Calculated properties

At the PBEsol level, Rb4Tl5Bi3F18 (P3) shows a volume of the conventional unit cell of 637.2 Å³, a number of formula units Z of 1 and a volume per atom of 21.24 Å³.
At the r2SCAN level, HfTiNi (Cmcm, No. 63) shows a volume of the conventional unit cell (12 atoms) of 194.0 Å³ and a volume per atom of 16.17 Å³.
At the r2SCAN level, MgHf3N4 (Pm-3m) shows a volume of the conventional unit cell (8 atoms) of 90.08 Å³.
According to MACE-MPA-0 (machine-learned potential), ScInO3 (R3c, No. 161) has a cell volume V (hexagonal axes, Z = 6) of 378.7 Å³.
According to r2SCAN, AgAuCuSbSe4 (P222, No. 16) has a unit cell volume of 187.3 Å³ and a number of formula units Z of 1.
According to PBEsol, Sn3GeO8 (P2, No. 3) has a volume of the unit cell of 135.1 Å³ and a number of formula units Z of 1.
According to PBEsol, Ag2Au6GaSb (C2, No. 5) has a unit cell volume (Z = 2) of 351.2 Å³.
According to r2SCAN, Ti2TaC3 (Immm, No. 71) has a unit cell volume (Z = 2) of 125.8 Å³.
At the PBEsol level, InAlO3 (Cm, No. 8) shows a cell volume of 227.6 Å³, a number of formula units Z of 4 and a volume per atom of 11.38 Å³.
According to PBE+D3(BJ), ordered Hg0.5Zn0.5SnO2 (P4/nmm, No. 129) has a volume of the unit cell of 249.2 Å³ and a number of atoms in the cell of 16.
At the vdW-DF3-opt2 level, K2Ce(PO4)2 (I4_1/amd, No. 141) shows a volume of the conventional unit cell (52 atoms) of 836.2 Å³.
At the r2SCAN+U+rVV10 level, alpha-quartz GeO2 (P3121) shows a unit-cell volume of 118.6 Å³ and a number of atoms in the cell of 9.
According to SevenNet-l3i5 (machine-learned potential), Co3Si2 (R-3m, No. 166) has a cell volume (hexagonal axes, 30 atoms) of 366.7 Å³.
According to r2SCAN+D3(BJ), VSn2S6 (R-3, No. 148) has a unit-cell volume (hexagonal axes) of 576.3 Å³ and a number of formula units Z of 3.
According to GFN1-xTB (tight binding), ordered Al0.125Ga0.875P0.25As0.75 (Cm, No. 8) has a conventional cell volume of 746.4 Å³, a number of atoms in the cell of 32 and a volume per atom of 23.33 Å³.
At the PBE level, B6PN5 (P31m, No. 157) shows a unit-cell volume (12 atoms) of 83.25 Å³.
According to r2SCAN+rVV10, Cs2TlTaS4 (P2_12_12, No. 18) has a conventional cell volume (16 atoms) of 529.1 Å³.
At the r2SCAN level, PtZn2 (P4/mmm, No. 123) shows a conventional cell volume (3 atoms) of 51.90 Å³.
According to rev-vdW-DF2, barium sulfate (Pnma, No. 62) has a cell volume V (Z = 4) of 346.8 Å³ and a volume per atom of 14.45 Å³.
At the AM05 level, MgZnSe2 (P3m1, No. 156) shows a conventional cell volume of 98.01 Å³ and a number of formula units Z of 1.
At the r2SCANh level, BaCaCd2Sn2P4 (R3m, No. 160) shows a cell volume V (hexagonal axes) of 753.6 Å³, a number of formula units Z of 3 and a volume per atom of 25.12 Å³.
At the HSE06 level, Nb5Mn (P4/mmm, No. 123) shows a volume of the conventional unit cell of 99.69 Å³ and a number of atoms in the cell of 6.
At the r2SCAN level, K2CaH3F (Immm, No. 71) shows a unit cell volume (Z = 2) of 270.8 Å³.
According to r2SCAN, TiRuGe (P-6m2) has a unit-cell volume (3 atoms) of 45.00 Å³ and a volume per atom of 15.00 Å³.
According to PBEsol, tungsten mononitride (P6_3/mmc, No. 194) has a volume of the unit cell of 39.69 Å³ and a number of formula units Z of 2.
According to PBE, ilmenite magnesium metastannate has a unit cell volume (hexagonal axes, 30 atoms) of 351.3 Å³.
According to r2SCAN, K3Ta3Si2O13 (P-62m) has a unit cell volume (42 atoms) of 558.6 Å³.
According to r2SCAN, LiPbBr3 (Cmcm, No. 63) has a cell volume (20 atoms) of 534.0 Å³.
At the PBEsol level, Ca4Se3S (Pm-3m, No. 221) shows a unit-cell volume of 195.9 Å³ and a number of formula units Z of 1.
According to PBEsol, L10 MnNi (P4/mmm, No. 123) (remark: doubtful: it relaxed to a cell whose proportions differ from the given one's by over 8%) has a unit cell volume (Z = 1) of 21.91 Å³.
According to AM05, CoNiAgAl3 (I4/mmm, No. 139) has a volume of the unit cell of 310.7 Å³ and a number of atoms in the cell of 24.
At the SevenNet-l3i5 (machine-learned potential) level, Bi4P4TeS5 (P2/m, No. 10) (remark: doubtful: it relaxed to a cell whose proportions differ from the given one's by over 8%) shows a unit-cell volume of 392.0 Å³, a number of formula units Z of 1 and a volume per atom of 28.00 Å³.